crystal; symmetry; system; expt.; theory; remark; result
SrSn3Te4; P4/mmm; -; -; r2SCAN+rVV10; has imaginary modes; "most imaginary phonon frequency -46 cm-1; highest phonon frequency 165 cm-1; highest longitudinal phonon frequency at gamma 160 cm-1"
AgTeOF3; #86; -; -; r2SCAN; -; "field gradient Vzz (Te) -55.6 ×10²¹ V/m²; field gradient's asymmetry (Te) 0.21; field gradient Vzz (O) 10.1 ×10²¹ V/m²; field gradient's asymmetry (O) 0.98; quadrupole coupling size (O) 6.24 MHz; highest NQR line (O) 1.66 MHz"
Ag2IrMg4; #166; -; -; r2SCAN; -; "wavelength (dip in reflectance) 720 nm; reflectance (dip in reflectance) 56 %"
Mo2S2SeTe; Pm; -; -; rVV10; without LO-TO splitting; highest zone-center phonon frequency 383 cm-1
interfacial tellurium impurity on silicon lattice sites, TiSi(010) on Si(110); -; 2D concentration of 0.8×10¹⁴ atoms per cm²; -; r2SCAN; "an idealized interface; this method failed its lab check"; shift of the electron barrier (doped less clean) -0.03 eV
TaO; #221; -; -; PBEsol+SOC; -; "electron phonon coupling lambda 0.48; three lowest branches share of lambda 21 %; superconducting temperature 1.3 K; superconducting temperature anisotropic 1.5 K; superconducting temperature by McMillan's formula 1.5 K; superconducting temperature by Allen and Dynes formula 1.5 K"
C18H16FNO; #4; -; -; r2SCAN+rVV10; -; distance to the next valence band 0.00 eV
Rh3YGe2; #74; -; -; r2SCAN; -; "nearest neighbours (Rh–Ge) 2.45 Å; nearest neighbours (Y–Rh) 3.12 Å"
RuCs3F7; #127; -; -; HSE06; -; computed band gap 2.47 eV
2H-SiC; #186; -; band gap 3.3 eV (2H, 298 K, indirect, approximate); HSE06; -; computed band gap 3.16 eV
GaZnAuMg; #160; -; -; r2SCAN; -; formation energy -0.27 eV/atom
In6TeO12; #148; Te vacancy, growth conditions giving the lowest defect formation energy; -; r2SCAN with HSE06 band edges; further charges may be stable; "formation energy with Fermi level at valence band top (charge -2) 13.47 eV; formation energy with Fermi level at valence band top (charge -3) 16.58 eV; formation energy with Fermi level at valence band top (charge -4) 20.00 eV"
SbAs3; #160; -; -; HSE06; -; computed band gap 0.00 eV
Ta5Te2; #139; -; -; r2SCAN+rVV10; -; bulk modulus 75 GPa
ordered Sr0.25Ca0.75O; #221; H at an interstitial site, growth conditions giving the lowest defect formation energy; -; r2SCAN with HSE06 band edges; -; "formation energy with Fermi level at valence band top (charge +1) -0.97 eV; formation energy with Fermi level at valence band top (charge -1) 5.71 eV"
CClF3; #36; under 4.5 GPa; -; LDA; -; volume 11.6 Å³/atom